Task: estimate the MACE-MPA-0 (machine-learned potential) result for ScInAl2O6 (No. 146).
Answer: volume of the unit cell (hexagonal axes, 30 atoms) 309.0 Å³ and volume per atom 10.30 Å³

Task: estimate the DFT-r2SCAN result for NaLiBe2As2 (P-3m1).
Answer: cell volume V (6 atoms) 103.2 Å³

Q: What does BEEF-vdW give for Hf6Al3CN2 (No. 12)?
A: The unit cell volume is 385.9 Å³ and the number of formula units Z is 2.

Task: estimate the HSE06+D3 result for BaMgCdAs2 (Cmme).
Answer: cell volume V 490.0 Å³ and number of atoms in the cell 20

Q: What does SevenNet-0 (machine-learned potential) give for Zr3TaCr8 (No. 160)?
A: The conventional cell volume (hexagonal axes) is 535.9 Å³ and the number of formula units Z is 3.

Task: estimate the MACE-MPA-0 (machine-learned potential) result for AlGaO3 (No. 155).
Answer: unit cell volume (hexagonal axes, 30 atoms) 280.0 Å³

Q: What does DFT-HSE06 give for open-framework Si (Si24) (Cmcm)?
A: The cell volume is 519.2 Å³ and the number of atoms in the cell is 24.

Task: estimate the RPBE result for GaP.
Answer: unit cell volume (Z = 4) 174.5 Å³

Q: What does MACE-MPA-0 (machine-learned potential) give for MnFeCo3Ni3 (No. 66)?
A: The volume of the conventional unit cell is 361.7 Å³, the number of atoms in the cell is 32 and the volume per atom is 11.30 Å³.

Task: estimate the DFT-r2SCAN result for CuMgVO4 (No. 63).
Answer: conventional cell volume (Z = 4) 307.2 Å³

Task: estimate the DFT-PBEsol result for Hf2ZrNbO8 (No. 12).
Answer: volume of the conventional unit cell 294.9 Å³, number of atoms in the cell 24 and volume per atom 12.29 Å³

Task: estimate the DFT (LDA) result for LiZrSiP (No. 129).
Answer: cell volume (Z = 2) 119.8 Å³ and volume per atom 14.97 Å³

Q: What does DFT-PBEsol give for Zr2CAs (R3m)?
A: The cell volume V (hexagonal axes) is 192.1 Å³ and the number of formula units Z is 3.

Q: What does DFT-PBEsol give for Mg3SnS4 (No. 123)?
A: The conventional cell volume (8 atoms) is 154.4 Å³.

Task: estimate the DFT-HSE06 result for MoO2 (No. 225).
Answer: cell volume V (Z = 4) 117.3 Å³ and volume per atom 9.779 Å³

Task: estimate the r²SCAN+rVV10 result for C18H8N4Se2Te2 (No. 2).
Answer: cell volume (Z = 1) 442.3 Å³ and volume per atom 13.01 Å³